We ran r2SCAN on SrFeRuAs₂ (space group I4̄m2) and found that its magnetic moment is 0.00 μB per formula unit.
We ran r2SCAN+rVV10 on rhombohedral Ba<sub>2</sub>Au<sub>2</sub>Te (space group R-3m, rhombohedral) and found that its magnetic moment is 0.00 μB per formula unit.
When orthorhombic Ba<sub>2</sub>AgBSe<sub>4</sub> (space group C222, orthorhombic) is calculated with r2SCAN+rVV10, the magnetic moment is 0.00 μB per formula unit.
When trigonal FeAsO<sub>4</sub> (space group P3<sub>1</sub>21, trigonal) is calculated with r2SCAN+rVV10, the magnetic moment is 0.00 μB per formula unit.
We ran HSE06 on cubic SbB<sub>3</sub>O<sub>6</sub> (space group P2<sub>1</sub>3, cubic) and found that its magnetic moment is 0.00 μB per formula unit.
When monoclinic CaHfZrN<sub>3</sub> (space group C2/m, monoclinic) is calculated with PBEsol, the magnetic moment is 0.00 μB per formula unit.
We ran HSE12s on rhombohedral EuNi<sub>4</sub>Sb<sub>2</sub> (space group R-3m, rhombohedral) (remark: another spin order may be lower) and found that its magnetic moment is 10.13 μB per formula unit.
When monoclinic La<sub>2</sub>RuAl (space group Cm, monoclinic) is calculated with r2SCAN, the magnetic moment is 0.5 μB per formula unit.
When MgFeSi₂O₆ (space group I4/m) is calculated with r2SCAN+U, the magnetic moment is 0.00 μB per formula unit.
When tetragonal CuCo<sub>3</sub>SnSe<sub>5</sub> (space group P-4m2, tetragonal) is calculated with r2SCAN, the magnetic moment is 0.00 μB per formula unit.
We ran r2SCAN+U on monoclinic CaCrGe<sub>2</sub>O<sub>6</sub> (space group P2<sub>1</sub>/c, monoclinic) and found that its magnetic moment is 0.00 μB per formula unit.
When NiRuO3(OH) (space group Cc) is calculated with r2SCAN, the magnetic moment is 0.00 μB per formula unit.
When YAlSe3 (space group P21/c) is calculated with r2SCAN+rVV10, the magnetic moment is 0.00 μB per formula unit.
We ran r2SCAN on olivine-type NaTmGeO<sub>4</sub> (remark: 4f moments left out) and found that its magnetic moment is 0.00 μB per formula unit.
We ran r2SCAN on Cu8VO6 (space group P63cm) (remark: another spin order may be lower) and found that its magnetic moment is 1.01 μB per formula unit.
We ran r2SCAN+U on triclinic Cu<sub>2</sub>MgV<sub>2</sub>O<sub>8</sub> (space group P-1, triclinic) and found that its magnetic moment is 0.00 μB per formula unit.